Calculated properties

formula; space group; case; method; result
bismuth iron oxide Bi2FeO6; P42/mnm; (101) slab, O-terminated, with BiO and BiO beneath and, on the other side, O-terminated, with FeO beneath; r²SCAN; "avg. surface energy γs 0.72 J/m^2; isotropic part of the mean tensile surface stress 0.1 N/m"
rubidium palladium hydride Rb3PdH5; P4/mbm; -; r²SCAN shifted to the HSE06 gap; "long-wavelength index of refraction 1.75; ε∞ 3.08; index of refraction at 589 nm 1.81; birefringence in the long-wavelength limit 0.026; optical anisotropy Δn (589 nm) 0.023; νd 18"
Cs3Hf2P5S18; Cc; -; r²SCAN+rVV10; "average Bader charge of Cs 0.86 e; average Bader charge of Hf 2.23 e; average Bader charge of P 1.62 e; average Bader charge of S -0.84 e"
Tl2SnCl6; Fm-3m; +1.5% biaxial strain in the (001) plane, other dimensions held; GGA-PBEsol; CBM effective mass 0.44 m_0
Nb4InC2Se; P-6m2; -; r²SCAN; "bare conduction-electron plasma energy Ep 4.38 eV; unscreened plasma energy (minimum over polarisation directions) 2.28 eV; energy of the lowest plasmon mode 20.75 eV; plasmonic quality factor −ε1/ε2 at 633 nm 0.01; solar energy absorption of an opaque layer 43 %; visible light transmittance of a 10 nm film 27 %"
NpOCl4; I4/m; -; r²SCAN+rVV10; "vibrational contribution to the free energy at 50 K 34 meV atom⁻¹; vibrational contribution to the free energy at 100 K 28 meV atom⁻¹; vibrational contribution to the free energy at 200 K 6 meV atom⁻¹; vibrational contribution to the free energy at 298 K -26 meV atom⁻¹; vibrational contribution to the free energy at 600 K -166 meV atom⁻¹; vibrational contribution to the free energy at 1000 K -411 meV atom⁻¹"
LaRh2Sn intermetallic; R-3m; -; r²SCAN; "orbital-resolved DOS at EF for La 5d (eV⁻¹ per La atom) 0.42; orbital-resolved DOS at EF for La 4f (eV⁻¹ per La atom) 0.063; orbital-resolved DOS at EF for Rh 4d (eV⁻¹ per Rh atom) 0.37; orbital-resolved DOS at EF for Sn 5s (eV⁻¹ per Sn atom) 0.024; orbital-resolved DOS at EF for Sn 5p (eV⁻¹ per Sn atom) 0.42"
effenbergerite (BaCuSi4O10); -; -; r²SCAN; "density of states effective mass for electrons 16 m_0; effective conduction band density of states (300 K) 1.6e+21 cm⁻³; energy difference from the first conduction band to the next with the same spin 0.00 eV; ΔE from CBM to opposite-spin CBM 1.98 eV; hole DOS mass mdh 13 m_0; Nv at 300 K 1.2e+21 cm⁻³"